DFT results

Q: What does r2SCAN give for Ti5NbNi4 (P4/mmm)?
A: The ħω_p is 3.74 eV, the √⟨v_F²⟩ is 2.97 ×10⁵ m/s, the product of electrical resistivity ρ and carrier mean free path λ is 11.3 ×10⁻¹⁶ Ω m², the smallest intraband plasma frequency is 2.40 eV, the largest intraband plasma frequency is 4.25 eV and the resistivity scaling figure of merit ρλ for the best axis is 8.84 ×10⁻¹⁶ Ω m².

Task: estimate the r2SCAN result for Y2Pt (Cmc21).
Answer: ħω_p 2.55 eV, √⟨v_F²⟩ 2.79 ×10⁵ m/s, product of electrical resistivity ρ and carrier mean free path λ 24.4 ×10⁻¹⁶ Ω m², smallest intraband plasma frequency 1.83 eV, largest intraband plasma frequency 3.22 eV and resistivity scaling figure of merit ρλ for the best axis 16.7 ×10⁻¹⁶ Ω m²